DFT results

1. RbH₂I [Pmmn]: rVV10 hole mass (harmonic mean over directions) 1.674 m_e
2. MgBeSi₂As₄ [I-4]: DFT (LDA) mean electron effective mass 0.43 electron masses
3. In₅I₆ [C2/m]: r²SCAN+rVV10 states at the Fermi level 0.34 per eV per atom
4. Zr₂Co₃Al [P6₃/mmc]: DFT-r2SCAN bulk modulus 134 GPa